First-principles data

According to r2SCAN meta-GGA, BaSr2Y6O12 [P-6] has a largest squared electromechanical coupling factor for thickness-shear vibration of 0.4 %, a highest transverse thin-film piezoelectric coefficient e_31,f of 0.31 C/m2 and a maximum piezoelectric energy-harvesting figure of merit (FOM) of 0.45 GPa.